Simulation summary

As measured, Al2O3 (R-3c) has an electronic permittivity of 3.1 (single crystal, 300 K). Within r²SCAN, Al2O3 (space group I4/m) is found to have an ε_∞ (r2SCAN) of 2.41. Within r²SCAN, AgMg2AlS4 (space group Pmn2_1) is found to have an ε_∞ (r2SCAN) of 4.40. Within r²SCAN, Mg2ZnO3 (space group Immm) is found to have an ε_∞ (r2SCAN) of 3.51. MgInAlS4 (space group I-4) was studied in r²SCAN, where its ε_∞ (r2SCAN) equals 4.52. Within r²SCAN, BiMg2VO6 (space group Pnma) is found to have an ε_∞ (r2SCAN) of 3.77. Within r²SCAN, GeS2 (space group Pmc2_1) is found to have an ε_∞ (r2SCAN) of 5.39. Within r²SCAN, NaSn2I5 (space group Cmcm) is found to have an ε_∞ (r2SCAN) of 6.03. Cd2ZnTe3 (space group Cc) was studied in r²SCAN, where its ε_∞ (r2SCAN) equals 7.68.